Computed values

When AgCuLiPS4 [Aem2] is calculated with PET-OMat-S+D3(BJ) (machine-learned potential), the cell volume V (32 atoms) is 600.8 Å³.
When Ca2HgNi [Cmcm] is calculated with r2SCAN, the unit cell volume (16 atoms) is 404.2 Å³.
We ran PBE on ScZn12 [I4/mmm] and found that its unit cell volume is 399.4 Å³ and its number of formula units Z is 2.
When holmium nickel oxide perovskite [Pnma] is calculated with r²SCAN+U, the volume of the conventional unit cell (Z = 4) is 209.4 Å³.